* Ga4AlN5 in No. 119: r2SCAN unit cell volume 224.5 Å³, number of formula units Z 2
* SrCuGe3 in No. 42: LDA unit cell volume (Z = 4) 378.8 Å³, volume per atom 18.94 Å³
* YNiGe2 in No. 63: r2SCAN unit cell volume 281.4 Å³, number of formula units Z 4
* Ag2PdO2 in Immm: BEEF-vdW unit cell volume 142.0 Å³, number of atoms in the cell 10
* CdHgO2 in No. 194: r2SCAN unit cell volume 131.4 Å³, number of formula units Z 2
* HfFe4Zr in No. 216: r2SCAN+rVV10 unit cell volume 348.7 Å³, number of formula units Z 4
* PbAl4O7 in No. 31: r2SCAN unit cell volume 325.0 Å³, number of formula units Z 2, volume per atom 13.54 Å³
* B5PAs2Sb2 in No. 119: PET-OMAD-S+D3(BJ) (machine-learned potential) unit cell volume 287.0 Å³, number of formula units Z 2
* TaW3Se6Te2 in No. 187: r2SCAN+D3(BJ) unit cell volume (Z = 1) 262.7 Å³, volume per atom 21.89 Å³
* Ag3LiS2 in No. 72: PBEsol unit cell volume (24 atoms) 496.8 Å³
* LiYPtPb in F-43m: vdW-DF-cx unit cell volume (16 atoms) 312.4 Å³, volume per atom 19.52 Å³
* Ag2MgGeTe4 in I-42m: r2SCAN unit cell volume 512.0 Å³, number of formula units Z 2
* Ba3La2Sb2Se3 in No. 160: HSE06 unit cell volume (hexagonal axes, Z = 3) 1084 Å³
* (NO2)IrF6 in No. 65: r2SCAN+rVV10 unit cell volume (Z = 2) 249.0 Å³
* DyFeO3 in Pnma: r2SCAN+D3 unit cell volume (20 atoms) 221.4 Å³
* TaSnS4 in No. 11: r2SCAN+rVV10 unit cell volume (12 atoms) 257.0 Å³
* ordered Cd0.8Hg0.2S0.8Te0.2 in No. 8: HSE06 unit cell volume 546.7 Å³, number of atoms in the cell 20
* Pt2PdNiSi4 in Pm: revPBE unit cell volume 118.2 Å³, number of atoms in the cell 8
* CuAl2-type In2Cu: r2SCAN unit cell volume 234.6 Å³, number of formula units Z 4, volume per atom 19.55 Å³
* TiIn3 in No. 139: rMS-RPBEl unit cell volume (8 atoms) 169.5 Å³
* Al6AsP2Sb3 in No. 25: PBE unit cell volume 312.2 Å³, number of atoms in the cell 12, volume per atom 26.02 Å³
* α-magnesium hydride: r2SCANh unit cell volume (6 atoms) 60.06 Å³, volume per atom 10.01 Å³
* LaGeAs in No. 119: MACE-MPA-0 (machine-learned potential) unit cell volume 291.6 Å³, number of formula units Z 4
* Pa3Tc2PdSn3 in No. 189: r2SCAN unit cell volume 192.2 Å³, number of atoms in the cell 9